{"formula": "monoclinic AgNi₄O₅", "sg": "C2/m", "xc": "r2SCAN+U", "unit cell volume [Å³]": 195.6, "number of formula units Z": 2}
{"formula": "hexagonal Zr₆AlAs₂", "sg": "P6̄2m", "xc": "r2SCAN+D3(BJ)", "unit cell volume [Å³]": 180.5, "number of atoms in the cell": 9}
{"formula": "tetragonal AgCu₂VSe₄", "sg": "P4̄2m", "xc": "r2SCAN", "cell volume [Å³]": 191.7, "number of formula units Z": 1}
{"formula": "tetragonal Ba₂NbSnO₆", "sg": "P4/mmm", "xc": "PBE", "unit cell volume [Å³]": 148.5, "number of atoms in the cell": 10}
{"formula": "trigonal NiPd₃InSb", "sg": "P3m1", "xc": "OFR2", "unit cell volume [Å³]": 95.71, "number of formula units Z": 1}
{"formula": "tetragonal ordered Cd₀.₂Hg₀.₈S", "sg": "I4̄m2", "xc": "LDA", "unit cell volume [Å³]": 493.8, "number of atoms in the cell": 20}
{"formula": "α-quartz SiO₂", "xc": "Tersoff (force field)", "unit cell volume (Z = 3) [Å³]": 123.6}
{"formula": "orthorhombic Na₂GeOS₂", "sg": "Cmc2₁", "xc": "r2SCAN", "cell volume V (Z = 4) [Å³]": 499.7}
{"formula": "monoclinic Bi₅Sb₃Se₁₂", "sg": "Pm", "xc": "r2SCAN+D3(BJ)", "unit cell volume (Z = 1) [Å³]": 561.7}
{"formula": "tetragonal Mg₄AuO₅", "sg": "I4/m", "xc": "PBEsol", "unit-cell volume (20 atoms) [Å³]": 204.1, "volume per atom [Å³]": 10.21}
{"formula": "trigonal BaMg₂BiSb", "sg": "P3m1", "xc": "HSE06", "volume of the conventional unit cell (Z = 1) [Å³]": 166.4}
{"formula": "hexagonal Y₃Co₂Sn₄", "sg": "P6̄", "xc": "HSE06", "cell volume [Å³]": 191.6, "number of formula units Z": 1, "volume per atom [Å³]": 21.29}
{"formula": "Sr2Ga2Se5", "sg": "Ima2", "xc": "PET-OMAD-S (machine-learned potential)", "conventional cell volume [Å³]": 952.6, "number of formula units Z": 4}
{"formula": "InGa2BAs2P2", "sg": "Cm", "xc": "HSEsol+SOC", "cell volume V [Å³]": 318.2, "number of formula units Z": 2}
{"formula": "cubic ZnTe", "sg": "F4̄3m", "xc": "PET-OMat-S (machine-learned potential)", "conventional cell volume [Å³]": 236.4, "number of formula units Z": 4}
{"formula": "hexagonal Ba₃GaN₃", "sg": "P6₃/m", "xc": "r2SCANh", "conventional cell volume [Å³]": 319.5, "number of atoms in the cell": 14}
{"formula": "BiNbO4", "sg": "Cmcm", "xc": "PET-MAD-S 1.6 (machine-learned potential)", "unit cell volume [Å³]": 421.5, "number of formula units Z": 4, "volume per atom [Å³]": 17.56}
{"formula": "CH4N2Te", "sg": "P21/c", "xc": "r2SCAN+D3(BJ)", "unit cell volume (Z = 4) [Å³]": 458.7}
{"formula": "Mo5Re", "sg": "P21/m", "xc": "r2SCAN", "unit cell volume (Z = 2) [Å³]": 185.9}
{"formula": "tetragonal Cd₃InGa₈", "sg": "P4̄m2", "xc": "r2SCAN", "unit-cell volume [Å³]": 246.8, "number of atoms in the cell": 12}
{"formula": "orthorhombic CsRbBa₂I₆", "sg": "Pmn2₁", "xc": "PET-MAD-S 1.6 (machine-learned potential)", "unit-cell volume [Å³]": 975.8, "number of formula units Z": 2, "volume per atom [Å³]": 48.79}
{"formula": "Mo2Ga3Al4", "sg": "C2/m", "xc": "r2SCAN", "unit cell volume [Å³]": 270.9, "number of formula units Z": 2}
{"formula": "L10 FeNi", "sg": "P4/mmm", "xc": "PET-OMat-S (machine-learned potential)", "cell volume (Z = 1) [Å³]": 22.39}
{"formula": "orthorhombic Zr₂AlN", "sg": "Cmcm", "xc": "r2SCAN", "unit-cell volume [Å³]": 254.1, "number of atoms in the cell": 16, "volume per atom [Å³]": 15.88}
{"formula": "trigonal InGa₄BN₆", "sg": "P3m1", "xc": "PBEsol", "unit cell volume (Z = 1) [Å³]": 133.4, "volume per atom [Å³]": 11.12}
{"formula": "trigonal Ba₂SrAs₂", "sg": "P3̄m1", "xc": "HSE12", "unit cell volume [Å³]": 181.5, "number of formula units Z": 1}
{"formula": "rhombohedral Mg₃Cu₄In₂", "sg": "R3̄m", "xc": "r2SCAN", "unit cell volume (hexagonal axes, Z = 3) [Å³]": 458.2}
{"formula": "fcc Cu", "xc": "PBEsol", "cell volume (4 atoms) [Å³]": 45.43}
{"formula": "rocksalt LaS", "xc": "PBEsol", "unit-cell volume (Z = 4) [Å³]": 195.5, "volume per atom [Å³]": 24.43}
{"formula": "orthorhombic In₄Se₃", "sg": "Pnnm", "xc": "r2SCAN", "unit cell volume [Å³]": 801.1, "number of formula units Z": 4}
{"formula": "tetragonal LaRuP", "sg": "P4/nmm", "xc": "PBE", "unit cell volume [Å³]": 133.1, "number of formula units Z": 2}
{"formula": "trigonal AlSiO₃", "sg": "P3̄1m", "xc": "r2SCAN+rVV10", "cell volume V [Å³]": 106.8, "number of formula units Z": 2}